DFT results

We ran DFT (r2SCAN) on AgGaGeO4 (space group #82) and found that its B/G ratio is 3.42, its speed of sound (longitudinal) is 4.55 km s⁻¹, its transverse acoustic velocity is 2.09 km s⁻¹, its average acoustic velocity is 2.35 km s⁻¹, its T_Debye is 286 K and its κ_ph,min is 0.81 W/mK.
When Mn3Ni (space group #225) is calculated with DFT (r2SCAN) (remark: metallic, and in good metals electrons carry most of the heat), the B/G ratio is 2.27, the speed of sound (longitudinal) is 5.01 km s⁻¹, the transverse acoustic velocity is 2.64 km s⁻¹, the average acoustic velocity is 2.95 km s⁻¹, the T_Debye is 371 K and the κ_ph,min is 1.0 W/mK.